First-principles data

The V_{O} defect in ordered Sn0.75Ge0.25O2 (Immm, orthorhombic) (site 8m at 0.27 0 0.19, in the growth that favours it most) was studied in r²SCAN with HSE06 band edges, where its charge-state +2 formation energy (EF at the VB maximum) equals -3.20 eV.
The K_{Ba} defect in ordered BaHf0.5Ti0.5O3 (P4mm, tetragonal) (in the growth that favours it most) was studied in r²SCAN with HSE06 band edges (remark: further charges may be stable), where its charge-state -1 formation energy (EF at the VB maximum) equals 1.78 eV.
Within r²SCAN with HSE06 band edges, S vacancy in MgBeS2 (I-42d) (in the growth that favours it most) is found to have a charge-state +2 formation energy (EF at the VB maximum) of -2.24 eV, a charge-state +1 formation energy (EF at the VB maximum) of -0.13 eV, a charge-state 0 formation energy (EF at the VB maximum) of 2.37 eV, a charge-state -1 formation energy (EF at the VB maximum) of 6.77 eV and a charge-state -2 formation energy (EF at the VB maximum) of 11.24 eV.
Within r²SCAN with HSE06 band edges, Li on Ca's site in Ca3HfZr2N6 (C2/m) (site 2a at 0 0 0, in the growth that favours it most) is found to have a charge-state 0 formation energy (EF at the VB maximum) of 1.76 eV and a charge-state -1 formation energy (EF at the VB maximum) of 1.76 eV.
The V_{Zn} defect in Cu6Zn3Sn3Se4S8 (Cm, monoclinic) (site 2a at 0.51 0 0.51, in the growth that favours it most) was studied in r²SCAN with HSE06 band edges (remark: further charges may be stable), where its charge-state -1 formation energy (EF at the VB maximum) equals 1.84 eV and its charge-state -2 formation energy (EF at the VB maximum) equals 2.10 eV.
The In_{i} defect in In2MoO6 (P4_2/mnm, tetragonal) (in the growth that favours it most) was studied in r²SCAN with HSE06 band edges (remark: further charges may be stable), where its charge-state +3 formation energy (EF at the VB maximum) equals -5.04 eV and its charge-state +2 formation energy (EF at the VB maximum) equals -3.04 eV.
Interstitial Zr in Zr2ON2 (P1) (in the growth that favours it most) was studied in r²SCAN with HSE06 band edges (remark: further charges may be stable), where its charge-state +4 formation energy (EF at the VB maximum) equals -1.07 eV, its charge-state +2 formation energy (EF at the VB maximum) equals 2.26 eV, its charge-state +1 formation energy (EF at the VB maximum) equals 4.45 eV and its charge-state 0 formation energy (EF at the VB maximum) equals 6.97 eV.
The Si_{Ga} defect in ordered In0.75Ga0.25N (Cm, monoclinic) (in equilibrium with the phases into which the crystal would decompose) was studied in r²SCAN with HSE06 band edges (remark: further charges may be stable; Its formation energy is below zero at every Fermi level, so either the crystal takes up this defect in bulk, or a competing phase that would limit it isn't listed), where its charge-state +1 formation energy (EF at the VB maximum) equals -1.12 eV and its charge-state 0 formation energy (EF at the VB maximum) equals -0.12 eV.
Interstitial O in Zn2SiO4-III (Pnma) (in the growth that favours it most) was studied in r²SCAN with HSE06 band edges, where its charge-state +2 formation energy (EF at the VB maximum) equals 2.18 eV, its charge-state +1 formation energy (EF at the VB maximum) equals 1.98 eV, its charge-state 0 formation energy (EF at the VB maximum) equals 3.33 eV, its charge-state -1 formation energy (EF at the VB maximum) equals 6.00 eV and its charge-state -2 formation energy (EF at the VB maximum) equals 9.91 eV.
Within r²SCAN with HSE06 band edges, V on Si's site in pseudocubic Si3P4 (P-43m) (in the growth that favours it most) is found to have a charge-state +1 formation energy (EF at the VB maximum) of 2.01 eV, a charge-state 0 formation energy (EF at the VB maximum) of 1.75 eV and a charge-state -1 formation energy (EF at the VB maximum) of 2.79 eV.
Within r²SCAN with HSE06 band edges, Bi vacancy in DyBi2O4I (P4/mmm) (in the growth that favours it most) (remark: further charges may be stable) is found to have a charge-state +3 formation energy (EF at the VB maximum) of 4.36 eV, a charge-state +1 formation energy (EF at the VB maximum) of 4.02 eV, a charge-state 0 formation energy (EF at the VB maximum) of 4.54 eV, a charge-state -1 formation energy (EF at the VB maximum) of 5.45 eV, a charge-state -2 formation energy (EF at the VB maximum) of 5.53 eV and a charge-state -3 formation energy (EF at the VB maximum) of 6.05 eV.
An Er-for-In substitution in In$_3$BiS$_4$ (Cc) (at (0.28, 0.08, 0.63) on Wyckoff site 4a, growth optimized to form this defect) was studied in r²SCAN+rVV10 with HSE06 band edges (remark: further charges may be stable), where its charge-state 0 formation energy (EF at the VB maximum) equals 0.55 eV.
Within r²SCAN with HSE06 band edges, the Cr_{Si} defect in 4H-carborundum (P6_3mc, hexagonal) (site 2b at 1/3 2/3 0.25, in the growth that favours it most) is found to have a charge-state +2 formation energy (EF at the VB maximum) of 1.24 eV, a charge-state +1 formation energy (EF at the VB maximum) of 1.33 eV, a charge-state 0 formation energy (EF at the VB maximum) of 1.84 eV, a charge-state -1 formation energy (EF at the VB maximum) of 4.52 eV, a charge-state -2 formation energy (EF at the VB maximum) of 7.78 eV and a charge-state -3 formation energy (EF at the VB maximum) of 11.69 eV.
The B_{Ge} defect in CaMgGe (Pnma, orthorhombic) (in the growth that favours it most) was studied in r²SCAN with HSE06 band edges, where its charge-state 0 formation energy (EF at the VB maximum) equals 1.74 eV and its charge-state -1 formation energy (EF at the VB maximum) equals 1.74 eV.
The Sb_{Cd} defect in CdSbS2Cl (Pnma, orthorhombic) (in the growth that favours it most) was studied in r²SCAN with HSE06 band edges (remark: further charges may be stable), where its charge-state +3 formation energy (EF at the VB maximum) equals -1.87 eV, its charge-state +2 formation energy (EF at the VB maximum) equals -1.39 eV and its charge-state +1 formation energy (EF at the VB maximum) equals -1.01 eV.
Within r²SCAN with HSE06 band edges, the Se_{i} defect in chalcopyrite CuBSe2 (I-42d, tetragonal) (in the growth that favours it most) is found to have a charge-state +1 formation energy (EF at the VB maximum) of 3.48 eV, a charge-state 0 formation energy (EF at the VB maximum) of 3.55 eV, a charge-state -1 formation energy (EF at the VB maximum) of 5.95 eV and a charge-state -2 formation energy (EF at the VB maximum) of 7.66 eV.